We ran DFT-PBEsol on MgAg3 in P6_3/mmc, No. 194 and found that its conventional cell volume (8 atoms) is 135.4 Å³. When Hf2MoAg in Fm-3m, No. 225 is calculated with SCAN, the unit-cell volume (Z = 4) is 292.6 Å³. When tin monophosphide (SnP) in I4mm, No. 107 is calculated with SCAN, the cell volume V is 89.91 Å³ and the number of atoms in the cell is 4. When AgSnP2Se6 in C2, No. 5 is calculated with r²SCAN+rVV10, the cell volume is 506.2 Å³ and the number of atoms in the cell is 20. When Ta2Nb2Mo2C3 in C2/m is calculated with DFT-PBEsol, the volume of the conventional unit cell (Z = 2) is 237.6 Å³ and the volume per atom is 13.20 Å³. We ran r²SCAN+rVV10 on BaIn2Te4 in Cccm and found that its unit-cell volume (Z = 4) is 1057 Å³. When Bi3Se4 in R-3m, No. 166 is calculated with r²SCAN+D3(BJ), the unit cell volume (hexagonal axes, 21 atoms) is 610.6 Å³. When Y2CoIr2Rh in C2/m, No. 12 is calculated with DFT-r2SCAN, the volume of the unit cell is 203.6 Å³, the number of formula units Z is 2 and the volume per atom is 16.97 Å³. We ran r²SCAN+rVV10 on Mn2CoAl in F-43m and found that its unit cell volume (16 atoms) is 204.5 Å³. We ran DFT-HSE06 on L10 AuCu and found that its conventional cell volume is 29.60 Å³, its number of formula units Z is 1 and its volume per atom is 14.80 Å³. When PdAuSnSb in P3m1, No. 156 is calculated with PET-OMAD-S (machine-learned potential), the unit cell volume is 84.92 Å³ and the number of atoms in the cell is 4. We ran DFT-r2SCAN on ReMnB2 in Amm2 and found that its unit cell volume is 74.80 Å³, its number of formula units Z is 2 and its volume per atom is 9.350 Å³. When Rb2Sn2O3 in R-3m, No. 166 is calculated with r²SCAN+rVV10, the conventional cell volume (hexagonal axes, Z = 3) is 475.2 Å³. We ran DFT-r2SCAN on Ba3UO6 in Fm-3m, No. 225 and found that its cell volume is 767.6 Å³ and its number of atoms in the cell is 40. When TlAg2Ga3Al4S12 in P2_1, No. 4 is calculated with DFT-r2SCAN, the unit-cell volume is 998.4 Å³, the number of atoms in the cell is 44 and the volume per atom is 22.69 Å³. We ran DFT-PBEsol on RbAsCl2F2 in C2, No. 5 and found that its unit cell volume is 346.0 Å³ and its number of formula units Z is 2. When CaMgOS in P6_3mc, No. 186 is calculated with MACE-MPA-0 (machine-learned potential), the unit cell volume is 147.2 Å³ and the number of formula units Z is 2. When GaSc2N3 in Imm2, No. 44 is calculated with DFT-HSE06, the volume of the unit cell is 161.1 Å³ and the number of atoms in the cell is 12. When KSnS2 in R-3m, No. 166 is calculated with PET-OMat-S (machine-learned potential), the unit cell volume (hexagonal axes) is 313.8 Å³, the number of atoms in the cell is 12 and the volume per atom is 26.15 Å³. When NbNi4P2 in P4_2/mnm, No. 136 is calculated with MACE-MPA-0 (machine-learned potential), the unit-cell volume is 166.4 Å³, the number of atoms in the cell is 14 and the volume per atom is 11.88 Å³. We ran DFT-PBEsol on TaIrP in Pnma, No. 62 and found that its volume of the unit cell (12 atoms) is 169.9 Å³ and its volume per atom is 14.16 Å³. We ran OFR2 on TeSe2 in P41212 and found that its volume of the unit cell (Z = 4) is 359.9 Å³. When TiHfZn4 in F-43m, No. 216 is calculated with DFT-r2SCAN, the unit cell volume (24 atoms) is 371.1 Å³. When C8O4Se2 in Pnnm, No. 58 is calculated with r²SCAN+D3(BJ), the unit-cell volume (Z = 2) is 414.9 Å³. We ran DFT-PBEsol on tungsten dinitride (WN2) in P6_422, No. 181 and found that its unit cell volume is 187.5 Å³, its number of atoms in the cell is 9 and its volume per atom is 20.84 Å³. We ran DFT-r2SCAN on Ca5Re6O24 in C2, No. 5 and found that its volume of the conventional unit cell (Z = 2) is 950.6 Å³. We ran DFT-r2SCAN on langasite-type lanthanum gallogermanate and found that its volume of the conventional unit cell (Z = 1) is 297.6 Å³. When Ti2ZrMoSi4 in Pmm2 is calculated with DFT-PBEsol, the unit cell volume is 122.1 Å³ and the number of formula units Z is 1. We ran r²SCAN+D3(BJ) on Ti3S2SeTe3 in R3, No. 146 and found that its cell volume (hexagonal axes) is 638.6 Å³ and its number of formula units Z is 3. We ran PET-MAD-S 1.6 (machine-learned potential) on Al4AsN3 in Cm, No. 8 and found that its unit cell volume (16 atoms) is 207.9 Å³. When NbMo2 in I4/mmm is calculated with PET-OMat-S (machine-learned potential), the volume of the conventional unit cell is 99.34 Å³ and the number of formula units Z is 2. When wurtzite cadmium telluride is calculated with PET-OMAD-S (machine-learned potential), the unit cell volume is 137.1 Å³, the number of formula units Z is 2 and the volume per atom is 34.27 Å³.